First-principles data

r²SCAN gives hexagonal In₃AuPd₂Y₃ [P6̄2m, hexagonal] a ratio of absorption cross-section to particle volume for a small sphere suspended in water at wavelengths of 400 to 700 nm of 16 μm²/μm³ and a ratio of absorption cross-section to particle volume for a small sphere suspended in water at wavelengths of 700 to 1350 nm of 4.7 μm²/μm³.